Computed values

Tl₃NiF₅ [Pmm2, orthorhombic]
functional: r2SCAN+U
total spin moment: 0.00 μB/formula unit

ScSI [Pmmn, orthorhombic]
functional: r2SCAN
total magnetization per formula unit: 0.00 μ_B

Pu₃Al [P4mm, tetragonal]
functional: PBEsol+U
total spin moment: 0.00 μB/formula unit

BaPdSi [P-6m2, hexagonal]
functional: r2SCAN+rVV10
magnetic moment: 0.37 μB/formula unit

SrMnGa₂O₆ [C2/c, monoclinic]
functional: r2SCAN+U
remark: the magnetic order is undecided
net magnetic moment: 0.00 μB per formula unit

Rb₂CuCl₄ [Cmce, orthorhombic]
functional: r2SCAN+rVV10
remark: the magnetic order is undecided
total magnetization per formula unit: 1.00 μ_B

Mg₂Sb₂Te₅ [P-3m1, trigonal]
functional: r2SCAN+rVV10
total spin moment per formula unit: 0.00 μB

Hg5O [R-3m]
functional: r2SCAN+rVV10
total magnetic moment: 0.00 μB per formula unit

AgCuSF₆ [P-1, triclinic]
functional: r2SCAN+rVV10
total magnetic moment: 0.00 μB per formula unit

La₂FeC₄ [Ibam, orthorhombic]
functional: r2SCAN
total magnetic moment per formula unit: 0.00 μB

Hf₂FeSi₂ [C2/m, monoclinic]
functional: r2SCAN
total spin moment: 0.00 μB/formula unit

Hf₂Si₃Bi₂ [Pmmn, orthorhombic]
functional: r2SCAN+rVV10
net moment: 0.00 μB/formula unit

Sc2OS2 [C2/m]
functional: r2SCAN
total spin moment per formula unit: 0.00 μB

V₃Fe₂ [P4/mmm, tetragonal]
functional: r2SCAN
remark: doubtful
total magnetic moment: 1.43 μB per formula unit

Au₂O₂(NO₃) [C2/m, monoclinic]
functional: r2SCAN+rVV10
total magnetic moment per formula unit: 0.00 μB

NaSr₃Nb₆W₃Te₃O₃₆ [P-3m1, trigonal]
functional: r2SCAN
magnetic moment per formula unit: 0.00 μB